DFT results

Calculations on Mn2FeWO6 in P1 with r2SCAN+U and HSE06 yield a highest polar longitudinal optical phonon frequency of 793 cm⁻¹.
With r2SCAN+U and HSE06, we obtain for rhombohedral Zn<sub>2</sub>MnF<sub>6</sub> in No. 146 a highest polar longitudinal optical phonon frequency of 502 cm⁻¹.
With r2SCAN and r2SCAN+rVV10, we obtain for rhombohedral Ba<sub>3</sub>LaYS<sub>6</sub> in No. 167 a highest polar longitudinal optical phonon frequency of 316 cm⁻¹.
With r2SCAN and r2SCAN+rVV10, we obtain for orthorhombic ordered AgSn<sub>0.5</sub>Si<sub>0.5</sub>Te<sub>2</sub> in No. 42 a highest polar longitudinal optical phonon frequency of 363 cm⁻¹.
Calculations on RbGdW2O8 in C2/c with r2SCAN and HSE06 yield a highest polar longitudinal optical phonon frequency of 943 cm⁻¹.
With r2SCAN, we obtain for trigonal YRhTeO<sub>6</sub> in No. 163 a highest polar longitudinal optical phonon frequency of 714 cm⁻¹.
With r2SCAN, we obtain for tetragonal KPb in No. 142 a highest polar longitudinal optical phonon frequency of 116 cm⁻¹.
With r2SCAN, we obtain for double perovskite Ba<sub>2</sub>MgMoO<sub>6</sub> a highest polar longitudinal optical phonon frequency of 703 cm⁻¹.
Calculations on Mg2Ta2VO8 in C2/c with r2SCAN+U and HSE06 yield a highest polar longitudinal optical phonon frequency of 859 cm⁻¹.
Calculations on MgCaBaSb2 in Cmc2_1 with r2SCAN and r2SCAN+rVV10 yield a highest polar longitudinal optical phonon frequency of 272 cm⁻¹.
With r2SCAN+U and HSE06, we obtain for trigonal InCrTeO<sub>6</sub> in No. 163 a highest polar longitudinal optical phonon frequency of 749 cm⁻¹.
Calculations on tetragonal ZnIn<sub>2</sub>Se<sub>4</sub> (zinc indium selenide) in No. 111 with r2SCAN and r2SCAN+rVV10 yield a highest polar longitudinal optical phonon frequency of 241 cm⁻¹.
Calculations on orthorhombic BaSeS in No. 63 with r2SCAN and r2SCAN+rVV10 yield a highest polar longitudinal optical phonon frequency of 387 cm⁻¹.
With r2SCAN and r2SCAN+rVV10, we obtain for orthorhombic Bi(HSeO<sub>3</sub>)(SeO<sub>3</sub>) in No. 36 a highest polar longitudinal optical phonon frequency of 3697 cm⁻¹.
Calculations on triclinic CaFeV(P<sub>2</sub>O<sub>7</sub>)<sub>2</sub> in No. 1 with r2SCAN+U and HSE06 yield a highest polar longitudinal optical phonon frequency of 1283 cm⁻¹.
With r2SCAN and r2SCAN+rVV10, we obtain for orthorhombic Rb<sub>2</sub>AgVS<sub>4</sub> in No. 70 a highest polar longitudinal optical phonon frequency of 480 cm⁻¹.
Calculations on hexagonal BaAgAs in No. 194 with r2SCAN and r2SCAN+rVV10 yield a highest polar longitudinal optical phonon frequency of 184 cm⁻¹.
With r2SCAN+U and HSE06, we obtain for olivine LiNiAsO<sub>4</sub> a highest polar longitudinal optical phonon frequency of 908 cm⁻¹.
With r2SCAN and HSE06, we obtain for K2RhF6 in P-3m1 a highest polar longitudinal optical phonon frequency of 642 cm⁻¹.
Calculations on orthorhombic Rb<sub>3</sub>PS<sub>4</sub> (rubidium tetrathiophosphate) in No. 62 with r2SCAN and r2SCAN+rVV10 yield a highest polar longitudinal optical phonon frequency of 571 cm⁻¹.
Calculations on Ca2MgCrN4 in Pmn21 with r2SCAN yield a highest polar longitudinal optical phonon frequency of 936 cm⁻¹.
With r2SCAN+U and HSE06, we obtain for tetragonal CsBa<sub>2</sub>Cr<sub>2</sub>F<sub>11</sub> in No. 139 a highest polar longitudinal optical phonon frequency of 648 cm⁻¹.
Calculations on Sr6N2Te3 in I4/mmm with r2SCAN and r2SCAN+rVV10 yield a highest polar longitudinal optical phonon frequency of 473 cm⁻¹.
With r2SCAN, we obtain for melilite-type Ba<sub>2</sub>MgGe<sub>2</sub>O<sub>7</sub> a highest polar longitudinal optical phonon frequency of 853 cm⁻¹.